According to r2SCAN+D3(BJ), In5Si (space group P2/m) has a unit cell volume of 145.4 Å³ and a number of formula units Z of 1.
According to DFT-r2SCAN, Al2NAs (space group R-3m) has a unit cell volume (hexagonal axes) of 369.2 Å³ and a number of formula units Z of 6.